Simulation summary

r2SCAN gives Ga₃Ni₁₂Ti in P4/mmm an EFG V_zz (Ti) of 0.45 ×10²¹ V/m², a (V_xx − V_yy)/V_zz at the Ti site of 0.00, a magnitude of e²qQ/h at the Ti site of 2.66 MHz and a maximum titanium nuclear quadrupole resonance (NQR) frequency of 0.570 MHz.
r2SCAN gives IrSbSc in Pnma a N(E_F) including spin-orbit coupling of 0.41 per eV per atom.
PET-OMat-S (machine-learned potential) predicts that Pt7Ni4 in P-1 (+2% biaxial strain in the (010) plane, other dimensions held) has a strain-induced change in total energy of 15.87 meV per atom and a mean in-plane normal stress in the tension-positive convention of 8.606 GPa.
r2SCAN predicts that the 4f core orbital of tantalum in trirutile O₆Ta₂V (reference: tantalum, in space group 229) has a binding energy with respect to the top of the valence band of 25.63 eV, a BE shift of 4.03 eV, an initial-state contribution to the binding energy shift of 3.24 eV and a core-level shift due to final-state effects of 0.79 eV.
r²SCAN+rVV10 gives BiCePd in F4̄3m (for T = 600 K) a lattice thermal conductivity κ_L of 1.8 W/m·K, a lattice contribution to thermal conductivity in the isotopically pure limit of 1.8 W/m·K, a κ_lat (grain size 100 nm) of 1.5 W/m·K, a thermal diffusivity α (lattice only) of 1.2 mm²/s, a C_V per unit volume of 1.55 MJ/(m³ K) and a heat-capacity-weighted anharmonic linewidth-to-frequency ratio in percent of 2.5.
r²SCAN with spin–orbit coupling predicts that CrMg₂S₈V₃ in R3̄m has a vanadium orbital moment m_orb for S ∥ c of -0.035 μ_B and an orbital moment μ_L of V for spins parallel to the a axis of -0.026 μ_B.
r2SCAN gives CuRhSr in Imma an elastic constant C44 of 37.3 GPa, an elastic constant C55 of 46.2 GPa and an elastic constant C66 of 27.7 GPa.
r2SCAN predicts that Au₈Ca in I4/mmm has a formation enthalpy of -0.23 eV per atom.
r2SCAN gives Ca4Ta2O9 in P21/c a F_vib(50 K) of 62 meV per atom, a F_vib(100 K) of 61 meV per atom, a F_vib(200 K) of 51 meV per atom, a F_vib(298 K) of 34 meV per atom, a F_vib(600 K) of -56 meV per atom and a F_vib(1000 K) of -231 meV per atom.
r2SCAN predicts that C₂SeTeZr₄ in P6̄m2 has an elastic constant C11 of 270 GPa, an elastic constant C12 of 80.7 GPa, an elastic constant C13 of 90.6 GPa, an elastic constant C33 of 289 GPa and an elastic constant C44 of 118 GPa.
r2SCAN gives NbRhGe in F-43m a direction-averaged hole mass m_h (harmonic mean) of 0.427 m_0.
r²SCAN+rVV10 predicts that Pa-3 PdSb2(100) on Fd-3m Si(111) has a shortest interatomic distance across the interface of 2.49 Å.